vanadium molybdenum nitride (VMo5N3) (space group P3m1) | HSE12s | cell volume (Z = 1) 102.4 Å³ | volume per atom 11.37 Å³